DFT results

LaMnRuP2 (I-4m2) / PBEsol+DMFT / Sommerfeld coefficient 8.765 mJ/(mol K²)
WMn2Ga (P4/mmm), (110) surface, 8.4 Å film / PBEsol+DMFT / Sommerfeld coefficient 43.24 mJ/(mol K²)
TiIn3C3 (P63/mmc) / PBEsol+DMFT / Sommerfeld coefficient 11.368 mJ/(mol K²)
Ti4CoCu8Al3 (P4/mmm) / PBEsol+DMFT / Sommerfeld coefficient 59.70 mJ/(mol K²)